| compound | space group | system | theory | result |
|---|---|---|---|---|
| InFe2Y4Ge4 | C2/m | - | r2SCAN meta-GGA | site-projected magnetic moment of Fe 2.81 Bohr magnetons; site-projected magnetic moment of In -0.03 Bohr magnetons |
| NaAsS2 | P21/c | - | vdW-DF3-opt2 | ΔHf -0.6 eV atom⁻¹ |
| wurtzite AlN | P63mc | - | r2SCAN meta-GGA | ⟨V_Bader⟩(Al) 3.8 Å3; ⟨V_Bader⟩(N) 17.0 Å3 |
| Zn2SnGeN4 | Pmn21 | - | r2SCAN meta-GGA | elastic modulus c44 69.5 GPa; elastic modulus c55 71.6 GPa; elastic modulus c66 81.7 GPa |
| ordered W0.2Mo0.8 | C2/m | - | r2SCAN meta-GGA | DOS within ~0.2 eV of EF 0.556 states/eV per atom |
| Ag2FePd3 | P4/mmm | - | MS-B86bl | DOS within ~0.2 eV of EF 0.481 states/eV per atom; electron spin polarization in an energy window around EF -39.08 %; highest spin moment of any atom 3.322 Bohr magnetons |
| Ga5Lu3O12 garnet | - | V_{Lu}, at the allowed chemical potentials that minimize its formation energy | r2SCAN with HSE06 band edges | formation energy with the Fermi level at midgap 3.60 eV |
| Chevrel-phase Mo6PrS8 | - | - | r2SCAN meta-GGA | imaginary part of the interband dielectric function at 0.5 eV 6.4; imaginary part of the interband dielectric function at 0.75 eV 3.0; imaginary part of the interband dielectric function at 1 eV 2.4; imaginary part of the interband dielectric function at 1.25 eV 1.5; imaginary part of the interband dielectric function at 1.5 eV 5.2; imaginary part of the interband dielectric function at 2 eV 12 |